compound; symmetry; method; result
Cs₂CaZn₂Te₄; Ibam, #72; r²SCAN; "volume of the unit cell 1415 Å³; number of atoms in the cell 36; volume per atom 39.31 Å³"
cuprous oxide; Pn3̄m, #224; MACE-MPA-0+D3(BJ) (machine-learned potential); "volume of the unit cell 76.60 Å³; number of atoms in the cell 6"
Ge2N2O; Cmc21; SevenNet-0 (machine-learned potential); volume of the unit cell (Z = 4) 286.1 Å³
VZn₃; Pm3̄m, #221; GGA-PBE; "volume of the unit cell 55.92 Å³; number of formula units Z 1"